First-principles data

compound  space group  method  plasma energy [eV]  RMS Fermi velocity [×10⁵ m/s]  product of resistivity and mean free path [×10⁻¹⁶ Ω m²]  minimum plasma frequency [eV]  largest principal plasma frequency [eV]  product of bulk resistivity and mean free path (ρ<sub>0λ</sub>) along the optimal axis [×10⁻¹⁶ Ω m²]
Ir2InGa2  P4/mbm  r2SCAN  5.06  7.80  15.9  3.96  5.53  13.7